Calculated properties

| Formula | Symmetry | System | Theory | Remark | Result | experimental value |
|---|---|---|---|---|---|---|
| Sr2ZrIrO6 | Fm-3m | - | r2SCAN meta-GGA | - | interband part of Im ε(ω) at a photon energy of 0.5 eV 1.2; interband part of Im ε(ω) at a photon energy of 0.75 eV 0.27; interband part of Im ε(ω) at a photon energy of 1 eV 0.09; interband part of Im ε(ω) at a photon energy of 1.25 eV 0.03; interband part of Im ε(ω) at a photon energy of 1.5 eV 0.00; interband part of Im ε(ω) at a photon energy of 2 eV 0.00 | - |
| Nb14AlSn | P4/mmm | - | r2SCAN meta-GGA | - | ρ × λ (worst axis) 10.2 ×10⁻¹⁶ Ω m² | - |
| amorphous Ge44Se35Te21 | - | - | r2SCAN with HSE06's shift | a learned potential made the glass | real part of the refractive index at 1550 nm 3.837 | - |
| Sc3GaAl2N6 | Cm | -1.6% uniaxial strain along [001] | r2SCAN meta-GGA | - | lattice constant a 11.40 Å; b 3.381 Å; cell length c 7.574 Å; density 3.922 g/cc; mean nearest-neighbour distance 1.957 Å; shortest Sc–neighbor distance in the first coordination shell 2.027 Å | - |
| hexagonal lanthanum oxide | P-3m1 | Ge-N pair (GeLa–NO) | r2SCAN meta-GGA | Ge_La–N_O(+5) may not be converged; N_O(+4) may not be converged | pair binding energy (energy cost of separating the pair) for (Ge_La-N_O) (q = +5) from Ge_La (q = +1) + N_O (q = +4) 0.52 eV | - |
| TaNb2N3 | P-6m2 | - | r2SCAN meta-GGA | - | volume per atom 10.8 Å³ per atom | - |
| ZrZnGa2 | P4/mmm | - | r2SCAN-L | - | volume per atom 16.6 Å³ per atom | - |
| LTO lanthanum cuprate (001) | - | outermost layer half a layer of O, subsurface O, from the bulk band edges | HSE06 hybrid DFT | - | valence band maximum below the vacuum level 5.58 eV | - |
| Li4SrYb2P4 | Immm | - | r2SCAN meta-GGA | - | Sr 4d PDOS at E_F (states/eV/Sr atom) 0.19; Yb 5d PDOS at E_F (states/eV/Yb atom) 0.040; Yb 4f PDOS at E_F (states/eV/Yb atom) 2.52; P 3p PDOS at E_F (states/eV/P atom) 0.066 | - |
| Ge3N2 | R-3m | - | PET-OMat-S (machine-learned potential) | - | volume per atom 13.2 Å³ per atom | - |
| rock-salt titanium carbide | - | - | DFT (PBEsol) | - | Wulff-shape surface energy Σγ_hkl A_hkl/ΣA_hkl 1.90 J/m²; area fraction of the dominant facet family in the Wulff shape 100 %; flatness of the Wulff polyhedron 1; elongation of the equilibrium crystal habit 1; formation energy of a 5 nm nanoparticle -0.734 eV per atom | mean surface energy 1.19 J/m² (face) |
| La3As2Se | Immm | - | r2SCAN meta-GGA | - | density 6.092 g/cc; mean nearest-neighbour distance 3.059 Å; lattice constant a 4.361 Å; b 6.163 Å; cell length c 13.09 Å; avg. NN distance at the Se site (6 neighbors) 3.115 Å | - |